SrBi4S7 (Cm) was studied in r²SCAN+rVV10, where its density equals 6.02 g/cm³.

Within a learned potential, amorphous Si49La38Al13 oxide is found to have a density of 4.064 g/cm³, a number density of 68.590 atoms/nm³ and a mean coordination of the cations of 5.251.